First-principles data

## amorphous Co-B-Si alloy (12 at.% B and 6 at.% Si, balance Co)
r²SCAN results
remark: a learned potential made the glass
S_vib(300 K): 3.22 k_B per atom
zero-point energy per atom: 44.4 meV/atom